DFT results

PBEsol gives PdSi2 (I4/mcm) a unit cell volume of 175.9 Å³, a number of atoms in the cell of 12 and a volume per atom of 14.66 Å³.
LDA gives galena (PbS) (Fm-3m) a unit-cell volume of 198.5 Å³, a number of atoms in the cell of 8 and a volume per atom of 24.81 Å³.
PBEsol predicts that Li3Ni3AgO8 (R-3m) has a unit-cell volume (hexagonal axes) of 418.8 Å³, a number of atoms in the cell of 45 and a volume per atom of 9.307 Å³.
r²SCAN+D3(BJ) gives WMo3S6Se2 (Cm) a conventional cell volume (24 atoms) of 444.9 Å³.
PBE predicts that BaSb2O6 (P-31m) has a cell volume V (9 atoms) of 147.0 Å³.
r2SCAN gives Mg4SiGe (P4/mmm) a volume of the conventional unit cell of 127.5 Å³ and a number of formula units Z of 1.
r2SCAN predicts that CuHf4S8 (F-43m) has a conventional cell volume (52 atoms) of 1101 Å³.
r²SCAN+U gives ScCrF6 (P21/c) a unit-cell volume of 220.5 Å³ and a number of formula units Z of 2.
r²SCAN+D4 gives AgCu2SbSe4 (I-42m) a unit cell volume (16 atoms) of 381.0 Å³ and a volume per atom of 23.81 Å³.
r²SCAN+rVV10 predicts that RbNa2Nb3O9 (P3c1) has a volume of the unit cell of 377.1 Å³ and a number of formula units Z of 2.
r2SCAN gives SrIr2P2 (P3221) a unit cell volume of 278.9 Å³ and a number of formula units Z of 3.
PBEsol predicts that CdSnZn2O4 (P2/m) has a cell volume V (8 atoms) of 95.62 Å³.
r2SCAN predicts that WO3 (P1) has a cell volume of 261.9 Å³ and a number of atoms in the cell of 16.
r²SCAN+rVV10 gives PdRh2Te6 (P-31m) a unit cell volume (Z = 1) of 217.5 Å³ and a volume per atom of 24.17 Å³.
r2SCAN gives CaGd2B10O19 (C2) a unit cell volume of 632.3 Å³ and a number of atoms in the cell of 64.
r²SCAN+rVV10 predicts that Sc2RhO2 (I4/mmm) has a conventional cell volume (10 atoms) of 140.9 Å³ and a volume per atom of 14.09 Å³.
SevenNet-0 (machine-learned potential) predicts that BaY2MnO5 (Immm) has a conventional cell volume of 265.3 Å³ and a number of formula units Z of 2.
MACE-MPA-0 (machine-learned potential) predicts that SrInPb (Pnma) has a unit cell volume of 396.8 Å³ and a number of formula units Z of 4.
r2SCAN predicts that RbPbH2 (C2) has a volume of the unit cell (Z = 4) of 484.0 Å³.
r2SCAN gives LaNi4Al (P-6m2) a unit-cell volume (Z = 1) of 88.38 Å³.
r2SCAN predicts that PbInSeI (P63mc) has a cell volume (Z = 2) of 281.2 Å³.
PBEsol predicts that Ir2B3 (P63/mmc) has a cell volume V of 100.8 Å³, a number of atoms in the cell of 10 and a volume per atom of 10.08 Å³.
PET-OMat-S (machine-learned potential) predicts that LuAl3 (P63/mmc) has a unit cell volume of 151.0 Å³, a number of formula units Z of 2 and a volume per atom of 18.87 Å³.
PBE+D3(BJ) gives Mg3Se2Te (P-3m1) a cell volume (6 atoms) of 133.9 Å³.
PBEsol gives HfTaZr (I4mm) a unit cell volume of 121.2 Å³, a number of atoms in the cell of 6 and a volume per atom of 20.21 Å³.
rev-vdW-DF2 predicts that cubic ScN has a unit cell volume (8 atoms) of 90.87 Å³.
r2SCAN gives wurtzite CdTe (P63mc) a volume of the unit cell of 141.1 Å³ and a number of formula units Z of 2.
EAM (force field) predicts that Ag4Ni5 (C2/m) has a conventional cell volume of 253.7 Å³ and a number of formula units Z of 2.
r2SCAN predicts that Ho2OsGa6 (Fm-3m) has a cell volume of 655.9 Å³ and a number of atoms in the cell of 36.
r2SCAN gives SnPtGe (F-43m) a conventional cell volume of 245.8 Å³ and a number of formula units Z of 4.
rev-vdW-DF2 gives CdI2-type ZrTe2 a unit cell volume (3 atoms) of 89.65 Å³ and a volume per atom of 29.88 Å³.
MACE-MPA-0 (machine-learned potential) gives Ti3MoCo2 (P-3m1) a volume of the unit cell (Z = 2) of 167.8 Å³.